{"compound": "Ag3F7Re", "space_group": "Cm", "method": "GGA-PBEsol", "density [g/cm³]": 6.527, "mean distance to the nearest neighbour [Å]": 2.038, "lattice constant a [Å]": 8.731, "lattice constant b [Å]": 7.293, "lattice constant c [Å]": 6.020, "β of the conventional cell [°]": 121.4}
{"compound": "IrPdSb", "space_group": "P21/m", "method": "r²SCAN", "elastic constant (C44) [GPa]": 37.4, "elastic constant (C55) [GPa]": 48.5, "elastic constant (C66) [GPa]": 75.7, "elastic constant (C15) [GPa]": -16.4, "elastic constant (C25) [GPa]": -19.1, "elastic constant (C35) [GPa]": -47.3}
{"compound": "BaLa2N6", "space_group": "I4/mmm", "method": "r²SCAN", "volume [Å³ per atom]": 15.7}
{"compound": "C6H7NO3", "space_group": "P21/m", "method": "PET-OMAD-S+D3(BJ) (machine-learned potential)", "remark": "without LO-TO splitting", "highest zone-center phonon frequency [cm⁻¹]": 3143}
{"compound": "Am2C3N6", "space_group": "C2/m", "method": "r²SCAN", "calculated band gap [eV]": 0.00}
{"compound": "Mg2Au2Al", "space_group": "P4/mbm", "method": "r²SCAN", "colour CIELAB (L*)": 92, "colour CIELAB (a*)": 3, "colour CIELAB (b*)": 0.00, "colour CIELAB (C*)": 3}
{"compound": "Y2Co2Ga3", "space_group": "C2/m", "method": "r²SCAN", "largest spin moment within a sphere [μB]": 0.96}
{"compound": "Al4As4CdSe", "space_group": "R3m", "system": "V_Al center, Wyckoff position 3a (0, 0, 0.59)", "method": "r²SCAN with HSE06 band edges", "remark": "further charges may be stable", "transition level above valence band (+1/0) [eV]": 0.56, "transition level below conduction band (+1/0) [eV]": 1.68, "transition level above valence band (0/-1) [eV]": 0.74, "transition level below conduction band (0/-1) [eV]": 1.50, "transition level above valence band (-2/-3) [eV]": 1.61, "transition level below conduction band (-2/-3) [eV]": 0.62}
{"compound": "AlC2InNb4", "space_group": "P-6m2", "method": "MACE-MPA-0 (machine-learned potential)", "lowest optical phonon at the zone centre (negative if imaginary) [cm⁻¹]": 65.78}
{"compound": "ordered Ga0.75Al0.25N", "space_group": "P-43m", "system": "V_Ga center", "method": "r²SCAN with HSE06 band edges", "remark": "further charges may be stable", "transition level above valence band (+3/0) [eV]": 0.64, "transition level below conduction band (+3/0) [eV]": 2.99, "transition level above valence band (0/-1) [eV]": 1.79, "transition level below conduction band (0/-1) [eV]": 1.84, "transition level above valence band (-2/-3) [eV]": 2.94, "transition level below conduction band (-2/-3) [eV]": 0.69}
{"compound": "AmNaO8W2", "space_group": "I-4", "method": "r²SCAN", "electrons per atom (filled shells, O 2p)": 4.8, "band centre from the valence band top (filled shells, O 2p) [eV]": -3.89}
{"compound": "Li3Mn3RhS8", "space_group": "R-3m", "method": "r²SCAN", "resistivity times mean free path along worst axis [×10⁻¹⁶ Ω m²]": 67.1, "spin polarisation of current [%]": 40}
{"compound": "C7H8AuBrN2", "space_group": "P-1", "method": "r²SCAN+rVV10", "field gradient Vzz (Br) [×10²¹ V/m²]": 31.1, "field gradient's asymmetry (Br)": 0.05, "quadrupole coupling size (Br) [MHz]": 232, "highest NQR line (Br) [MHz]": 116}
{"compound": "C11b AlCr2", "space_group": "I4/mmm", "system": "(110) biaxial strain, ε = -1.6%", "method": "optB88-vdW", "density of states within about 0.2 eV of the Fermi level [states/eV per atom]": 0.846, "mean Fermi velocity [10⁵ m/s]": 2.742, "energy relative to the unstrained cell [meV/atom]": 7.850, "mean in-plane stress, positive in tension [GPa]": -6.306}
{"compound": "PdTa", "space_group": "P4/nmm", "method": "MS-B86bl", "formation energy [eV per atom]": -0.39}
{"compound": "MoS2Se6Ti3", "space_group": "Pmm2", "method": "rVV10", "bulk modulus [GPa]": 45}